Simulation summary

GaCoHf4 (F-43m) was studied in DFT (r2SCAN), where its unit cell volume (Z = 16) equals 1816 Å³.

Within MACE-MPA-0 (machine-learned potential), rocksalt PbTe is found to have a unit cell volume (8 atoms) of 283.0 Å³ and a volume per atom of 35.37 Å³.

Within DFT (PBEsol), TiMg2GeO6 (R3) is found to have a unit cell volume (hexagonal axes, Z = 3) of 300.3 Å³.

V2NbSi6 (C222) was studied in DFT (PBE), where its unit cell volume (18 atoms) equals 242.6 Å³.

Within PET-OMAD-S (machine-learned potential), ZrVN (P4/nmm) is found to have a unit cell volume of 74.92 Å³ and a number of formula units Z of 2.

Within rev-vdW-DF2, MnTiTe4 (C2/m) is found to have a unit cell volume (12 atoms) of 311.6 Å³ and a volume per atom of 25.96 Å³.

Within MACE-MPA-0 (machine-learned potential), Mn3TaHf2 (R-3m) is found to have a unit cell volume (hexagonal axes) of 283.6 Å³ and a number of atoms in the cell of 18.

Cs2PbHgI6 (I4/m) was studied in r2SCAN+rVV10, where its unit cell volume equals 891.4 Å³ and its number of atoms in the cell equals 20.

Within DFT (r2SCAN), U6CN5 (C2/m) is found to have a unit cell volume (Z = 2) of 359.5 Å³.

Within DFT (r2SCAN), CsOsO3 (P-6m2) is found to have a unit cell volume (10 atoms) of 184.2 Å³ and a volume per atom of 18.42 Å³.

Within PBEsol+D3(BJ), beta-Lu2Si2O7 is found to have a unit cell volume of 271.0 Å³, a number of formula units Z of 2 and a volume per atom of 12.32 Å³.

Al2Rh3Sr (P6/mmm) was studied in DFT (r2SCAN), where its unit cell volume equals 105.5 Å³ and its number of formula units Z equals 1.